DFT results

r2SCAN+rVV10 gives VCo4Al5 (P4/mmm) a unit-cell volume of 117.6 Å³ and a number of formula units Z of 1.
r²SCAN predicts that TiRuAl (I4mm) has a volume of the conventional unit cell (6 atoms) of 88.11 Å³.
r2SCAN+D4 predicts that SbBrF2 (P2_1/c) has a unit cell volume (Z = 4) of 338.6 Å³ and a volume per atom of 21.16 Å³.
r2SCAN0 predicts that CaBe2O3 (Cmc2_1) has a conventional cell volume (Z = 4) of 214.1 Å³.
r2SCANh predicts that Bi7O5F11 (C2) has a cell volume V of 681.3 Å³ and a number of atoms in the cell of 46.
r²SCAN gives ScHfPd2 (Fm-3m) a unit-cell volume (16 atoms) of 288.3 Å³ and a volume per atom of 18.02 Å³.
r²SCAN gives Hf4TiN4 (I4/m) a cell volume (18 atoms) of 223.9 Å³.
PBEsol+SOC gives LaYGaAl (F-43m) a cell volume V (Z = 4) of 386.0 Å³.
MACE-MPA-0 (machine-learned potential) predicts that MnCr2B4 (Immm) has a conventional cell volume of 109.3 Å³, a number of formula units Z of 2 and a volume per atom of 7.809 Å³.
r2SCAN+rVV10 gives Rb3GeSe3 (C2/c) a cell volume V of 1855 Å³ and a number of atoms in the cell of 56.
HSE gives Fr2Ag4Cu2Te3S (Cm) (remark: doubtful: it relaxed to a cell whose proportions differ from the given one's by over 8%) a volume of the conventional unit cell (24 atoms) of 926.7 Å³ and a volume per atom of 38.61 Å³.
r2SCAN+U predicts that BaCuAs2O7 (P2_1/c) has a unit-cell volume (44 atoms) of 640.2 Å³.
HSE06+D3(BJ) gives As2SSe2 (R-3m) a conventional cell volume (hexagonal axes, 15 atoms) of 309.5 Å³.
r2SCAN+rVV10 gives MnFeTe2 (Pccm) a unit cell volume (Z = 2) of 217.1 Å³.
r²SCAN gives NiAlO3 (R-3) a volume of the unit cell (hexagonal axes, 30 atoms) of 264.0 Å³ and a volume per atom of 8.800 Å³.
GGA-PBEsol gives Al4SiC4 (P63mc) a conventional cell volume (18 atoms) of 202.8 Å³.